Computed values

La2RuN3 [Immm], u: 4.9, j: 0.48, double counting: following, bands: pbesol, kelvin: 600 by PBEsol+DMFT at 600 K with U = 4.9 eV and J = 0.48 eV, paramagnetic => paramagnet's gap by DMFT 0.0 eV, mass enhancement by DMFT 1.31, electronic heat capacity coefficient γ by DMFT, per formula unit 14.3 mJ/(mol K²), paramagnet's largest lasting local moment along one axis by DMFT 0.41 μB, largest instantaneous local moment along one axis by DMFT 1.62 μB
MnBe3 [Pmm2] by PBEsol+DMFT at 600 K with a fixed double counting, paramagnetic => paramagnet's gap by DMFT 0.0 eV, mass enhancement by DMFT 2.37, electronic heat capacity coefficient γ by DMFT, per formula unit 10.9 mJ/(mol K²), largest instantaneous local moment along one axis by DMFT 2.31 μB, paramagnet's largest lasting local moment along one axis by DMFT 1.20 μB
Al$_{8}$Fe$_{7}$ [No. 20] by PBEsol+DMFT at 600 K with a fixed double counting, paramagnetic => paramagnet's gap by DMFT 0.0 eV, largest instantaneous local moment along one axis by DMFT 2.29 μB, paramagnet's largest lasting local moment along one axis by DMFT 1.76 μB
Ti15FeC16 [Im-3m], double counting: fixed, bands: pbesol, kelvin: 600 by PBEsol+DMFT at 600 K with a fixed double counting, paramagnetic => paramagnet's gap by DMFT 0.0 eV, mass enhancement by DMFT 1.86, electronic heat capacity coefficient γ by DMFT, per formula unit 71.5 mJ/(mol K²), paramagnet's largest lasting local moment along one axis by DMFT 1.26 μB, largest instantaneous local moment along one axis by DMFT 2.00 μB